First-principles data

Task: estimate the r2SCAN result for NaNO (space group No. 2).
Answer: net magnetic moment 0.00 μB per formula unit

Task: estimate the r2SCAN result for AlB2 (space group No. 63).
Answer: net magnetisation per formula unit 0.00 μ_B

Task: estimate the r2SCAN+U result for V2O5 (space group No. 14).
Answer: total spin moment 0.00 μB/formula unit

Q: What does HSEsol give for TmTlTe2 (space group R-3m) (remark: not the ground state)?
A: The magnetic moment is 1.99 μB/formula unit.

Task: estimate the B3LYP result for beta-MnO2 (space group No. 136).
Answer: net moment 0.00 μB/formula unit

Q: What does r2SCAN give for Co7Ti (space group No. 225)?
A: The magnetic moment is 10.54 μB/formula unit.

Q: What does BLYP give for C15 Co2Zr (space group No. 227)?
A: The magnetic moment is 0.30 μB per formula unit.

Task: estimate the WC result for Fe2P (space group No. 140) (remark: another spin order may be lower).
Answer: total moment μ_tot 2.89 μB per formula unit

Task: estimate the BEEF-vdW result for Pd2Ca3 (space group No. 148).
Answer: total magnetic moment 0.00 μB per formula unit

Q: What does r2SCAN give for InNi5 (space group No. 65)?
A: The net magnetic moment is 2.5 μB/formula unit.

Task: estimate the r2SCAN result for IrSr4O6 (space group No. 167) (remark: the magnetic order is undecided).
Answer: net magnetic moment 1.00 μB per formula unit

Q: What does r2SCAN give for CrAl2La3O9 (space group No. 5)?
A: The net moment per formula unit is 0.00 μB.

Q: What does r2SCAN give for Ag2SrGeS4 (space group No. 121)?
A: The magnetic moment is 0.00 μB per formula unit.

Task: estimate the r2SCAN result for AlLu3 (space group No. 194) (remark: the magnetic order is undecided).
Answer: magnetic moment 0.51 μB/formula unit

Task: estimate the LAK result for perovskite KNiF3 (space group Pm-3m).
Answer: total moment μ_tot 0.00 μB per formula unit

Task: estimate the HSE06 result for EuLaPo2 (space group No. 123) (remark: another spin order may be lower).
Answer: net moment per formula unit 7.05 μB

Task: estimate the r2SCAN result for Pd2Fe3Mn2 (space group No. 107) (remark: doubtful: the cells may be in different spin or electronic states, so their differences needn't come from the stated change; another spin order may be lower).
Answer: net magnetisation per formula unit 12.29 μ_B

Task: estimate the HSEsol result for defect chalcopyrite In2HgTe4 (space group No. 82).
Answer: total magnetic moment 0.00 μB/formula unit

Q: What does r2SCAN give for PtNiLa4Sb4 (space group No. 187)?
A: The magnetic moment per formula unit is 0.00 μB.

Task: estimate the r2SCAN+rVV10 result for ZnHgCs2F6 (space group No. 123).
Answer: total magnetic moment per formula unit 0.00 μB

Q: What does PBE+D3(BJ) give for VWSe4 (space group No. 187)?
A: The net moment is 0.87 μB/formula unit.

Task: estimate the r2SCAN+rVV10 result for BeAg2SiTe4 (space group No. 82).
Answer: net moment 0.00 μB/formula unit

Task: estimate the PBEsol result for Zr2CN (space group No. 166).
Answer: total spin moment 0.00 μB per formula unit

Q: What does r2SCAN+rVV10 give for Hg2AgRbI6 (space group No. 1)?
A: The net moment per formula unit is 0.00 μB.